Simulation summary

Task: estimate the r2SCAN+D3(BJ) result for YSc$_2$Pd$_4$In intermetallic (#166).
Answer: unit-cell volume (hexagonal axes, Z = 3) 437.1 Å³

Q: What does DFT-r2SCAN give for the cesium rhodium germanide CsRh$_2$Ge$_2$ (#139)?
A: The unit-cell volume (10 atoms) is 252.3 Å³.

Task: estimate the DFT-r2SCAN result for D023 ZrAl3 (I4/mmm).
Answer: unit-cell volume 275.7 Å³ and number of atoms in the cell 16

Q: What does DFT-HSE06 give for Hf$_4$Si$_2$GeZn (#187)?
A: The unit-cell volume (Z = 1) is 158.9 Å³ and the volume per atom is 19.86 Å³.

Task: estimate the DFT (LDA) result for the tantalum niobium vanadium nitride TaNb$_4$VN$_6$ (#174).
Answer: unit-cell volume (12 atoms) 128.5 Å³

Q: What does r2SCAN+rVV10 give for C8H7BrN2 (P21/c)?
A: The unit-cell volume (Z = 4) is 762.5 Å³ and the volume per atom is 10.59 Å³.

Task: estimate the r2SCAN+rVV10 result for the zirconium niobium oxide ZrNb$_2$O$_5$ (#14).
Answer: unit-cell volume 718.1 Å³ and number of atoms in the cell 64

Q: What does PBE+U give for Ca2GdTaO6 (P21/c)?
A: The unit-cell volume (20 atoms) is 272.6 Å³.

Task: estimate the DFT (LDA) result for the indium gallium aluminum arsenide InGa$_2$AlAs$_4$ (#25).
Answer: unit-cell volume (8 atoms) 188.0 Å³

Q: What does r2SCAN+rVV10 give for the manganese aluminum telluride MnAlTe$_4$ (#10)?
A: The unit-cell volume is 161.5 Å³, the number of formula units Z is 1 and the volume per atom is 26.92 Å³.

Task: estimate the DFT-PBEsol result for CoCu$_2$ intermetallic (#164).
Answer: unit-cell volume (Z = 1) 33.21 Å³

Task: estimate the PET-OMat-S (machine-learned potential) result for the hafnium titanium vanadium nitride HfTi$_4$V$_2$N$_7$ (#160).
Answer: unit-cell volume (hexagonal axes, Z = 3) 406.8 Å³

Task: estimate the DFT-r2SCAN result for chalcopyrite BeSiN$_2$.
Answer: unit-cell volume (Z = 4) 133.1 Å³ and volume per atom 8.320 Å³

Task: estimate the optB88-vdW result for hexagonal CdS.
Answer: unit-cell volume 103.6 Å³ and number of atoms in the cell 4

Task: estimate the DFT-r2SCAN result for AmBi$_2$O$_4$I (#123).
Answer: unit-cell volume 152.9 Å³ and number of formula units Z 1

Q: What does DFT-PBEsol give for BaPt$_2$Al$_2$ intermetallic (#129)?
A: The unit-cell volume (Z = 2) is 204.6 Å³ and the volume per atom is 20.46 Å³.

Q: What does DFT-r2SCAN give for SiSSe (Cc)?
A: The unit-cell volume (12 atoms) is 293.6 Å³.

Task: estimate the r2SCAN+SOC result for Cd$_2$Sn$_4$Te$_3$S$_3$ (#38).
Answer: unit-cell volume 660.7 Å³ and number of formula units Z 2

Q: What does DFT-r2SCAN give for CaRhGe (Pnma)?
A: The unit-cell volume (Z = 4) is 226.4 Å³.

Q: What does SCAN give for the gallium aluminum oxide GaAlO$_3$ (#160)?
A: The unit-cell volume (hexagonal axes) is 142.1 Å³, the number of formula units Z is 3 and the volume per atom is 9.473 Å³.

Task: estimate the DFT-r2SCAN result for La$_2$IrAl$_8$ intermetallic (#123).
Answer: unit-cell volume (11 atoms) 222.9 Å³ and volume per atom 20.26 Å³

Task: estimate the DFT-r2SCAN result for Cu$_8$SmCa$_2$CsSi$_6$As$_2$ (#123).
Answer: unit-cell volume (20 atoms) 359.8 Å³ and volume per atom 17.99 Å³

Task: estimate the DFT-r2SCAN result for the cesium thallium tin oxide CsTlSn$_2$O$_3$ (#198).
Answer: unit-cell volume 730.2 Å³ and number of atoms in the cell 28

Task: estimate the DFT-PBE result for TiNbRu$_2$ intermetallic (#123).
Answer: unit-cell volume (Z = 1) 61.17 Å³